Calculated properties

| Formula | Symmetry | Case | Method | Result | experiment |
|---|---|---|---|---|---|
| Sr₂In₂O₅ | C2/m, monoclinic | - | r2SCAN meta-GGA | shear modulus μ 51.1 GPa; Young's modulus 135 GPa; Poisson's ratio σ 0.32; volumetric mass density 6.04 g/cm3; bulk modulus under hydrostatic loading 124 GPa; A^U 1.1 | - |
| Bi₂AsS₂ | C2/m, monoclinic | - | Boltzmann equation in r2SCAN+rVV10 | Wigner coherence term as a fraction of the total lattice thermal conductivity at 300 K (r2SCAN, Boltzmann transport) 6.00 %; κ_L anisotropy (max/min) at 300 K from the r²SCAN phonon BTE 2.94; lattice thermal conductivity along the least conductive direction at 300 K (dispersion-corrected r2SCAN) 1.18 W m⁻¹ K⁻¹; mean phonon Γ/ω (r2SCAN+vdW, 300 K) 3.1 %; isotropic average of the lattice thermal conductivity tensor at 300 K (Boltzmann transport, r2SCAN meta-GGA) 2.00 W m⁻¹ K⁻¹ | - |
| Zn2SnSiAs4 | I-42m | - | HSE06 hybrid DFT | computed largest gap near E_F 0.773 eV; computed E_gap (HOMO-LUMO) 0.773 eV | - |
| Bi₃Mn₄O₁₂(NO₃) | P312, trigonal | - | HSE06 hybrid DFT | max. abs. magnetic moment per Mn atom (within atomic spheres) 2.57 Bohr magnetons | Bi3Mn4O12(NO3) (phase not stated): ordered moment 1.8 μB (for Mn, 3 K, field-induced antiferromagnetic order at 10 T; no long-range order in zero field, neutron powder diffraction) |
| Zr5Pb3Se | P63/mcm | - | r2SCAN meta-GGA | vibrational free energy at 50 K 24 meV/atom; vibrational free energy at 100 K 19 meV/atom; vibrational free energy at 200 K -4 meV/atom; vibrational free energy at 298 K -38 meV/atom; vibrational free energy at 600 K -188 meV/atom; vibrational free energy at 1000 K -446 meV/atom | - |
| cubic SiC₂N₄(110) deposited on tetragonal bismuth oxyselenide (101) | - | - | r2SCAN+rVV10 | shortest nearest-neighbor distance across the interface 2.55 angstrom | - |
| Ba₃ScTi₂O₉ | P3̄m1, trigonal | - | r2SCAN meta-GGA | orbital-resolved DOS at E_F for Ba 5d (eV⁻¹ per Ba atom) 0.033; orbital-resolved DOS at E_F for Sc 3d (eV⁻¹ per Sc atom) 0.009; orbital-resolved DOS at E_F for Ti 3d (eV⁻¹ per Ti atom) 0.010; orbital-resolved DOS at E_F for O 2p (eV⁻¹ per O atom) 0.54 | - |
| Ga₂GeO₅ | Cmcm, orthorhombic | Fe_Ga | HSE06 hybrid DFT | (+2/+1) defect level above the top of the valence band 0.43 eV; (+2/+1) defect level below the bottom of the conduction band 4.12 eV; (+1/0) defect level above the top of the valence band 0.94 eV; (+1/0) defect level below the bottom of the conduction band 3.61 eV; (0/-1) defect level above the top of the valence band 3.71 eV; (0/-1) defect level below the bottom of the conduction band 0.84 eV | - |
| Ag2ZnSiTeS3 | Cm | - | HSE06 hybrid DFT | computed energy band gap 1.6 eV | - |
| NbRu | P4/mmm | (100) surface, ending in Nb over Ru | r2SCAN meta-GGA | workfunction 4.0 eV | - |
| Sr₂GaSiP | P2₁/m, monoclinic | C_P | r2SCAN+rVV10 with HSE06 band edges | (0/-1) defect level above the top of the valence band 0.28 eV; (0/-1) defect level below the bottom of the conduction band 0.16 eV | - |
| BiCrTiO₆ | P4₂nm, tetragonal | - | r2SCAN+U | shear modulus μ 93.9 GPa; Young's modulus 243 GPa; Poisson's ratio σ 0.30; volumetric mass density 6.58 g/cm3; bulk modulus under hydrostatic loading 194 GPa; A^U 1.8 | - |
| LiBO₂ | Pnma, orthorhombic | (011)-oriented surface | r2SCAN+rVV10 | surface ionization potential (IP) 6.5 eV | - |
| InGaTe | P3m1, trigonal | - | HSE06 hybrid DFT | computed E_g (with SOC) 0.00 eV | - |
| Ni₃Co | P6₃/mmc, hexagonal | -1.2% isotropic strain within the (0001) plane | PET-OMat-S (machine-learned potential) | average volume per atom 11 Å^3/atom | - |
| La₂Ni₄InPb | Pmm2, orthorhombic | 1/1 SL | PET-OMat-S (machine-learned potential) | average volume per atom 20 Å^3/atom | - |
| NiWSe₄ | P2/c, monoclinic | uniaxial [100] strain of -1.5% | HISS | average DOS within approximately ±0.4 eV of the Fermi level 0.464 states/eV per atom | - |
| Rb₅AuO₂Te | P4/mmm, tetragonal | - | r2SCAN+rVV10 | ΔE_hull 0.0 meV/atom; crystal binding energy relative to isolated atoms 2.98 eV atom⁻¹; volumetric mass density 4.37 g/cm3; SOC-corrected formation energy -1.178 eV atom⁻¹ | - |
| ZnSiSb₂ | I4̄2d, tetragonal | - | r2SCANh, of the electrons alone, at long wavelengths | linear birefringence 0.031; optical refractive index 3.598 | - |
| LaNiSi | P6₃/mmc, hexagonal | - | r2SCAN meta-GGA | hyperbolic bandwidth 0.00 eV; average interband ε₂ between 800 and 2500 nm 37 | - |
| Ba₂LaInTe₅ | Cmc2₁, orthorhombic | (100)-oriented surface, Ba₂LaInTe₅ termination above Ba₂LaInTe₅ | r2SCAN+rVV10 | specific surface energy 0.7 J/m2 | - |
| Be₄ZnTe₅ | I4̄m2, tetragonal | - | mBJ | energy at which optical absorption first reaches 10 per micrometre 3.843 eV; reflectance (589 nm) 22.01 %; refractive index at 589 nm 2.767; Im(ñ) at 589 nm 0.000; refractive index at 193 nm 1.728; Im(ñ) at 193 nm 2.977 | - |
| Ti₆NbSn | Amm2, orthorhombic | - | r2SCAN meta-GGA | elastic constant C11 166 GPa; elastic constant C12 115 GPa; elastic constant C13 54.0 GPa; elastic constant C22 147 GPa; elastic constant C23 87.9 GPa; elastic constant C33 196 GPa | - |
| K₂HfTeO₆ | Fm3̄m, cubic | uniaxial [001] strain of -2.4% | HSE06 hybrid DFT | computed energy band gap 4.5 eV | - |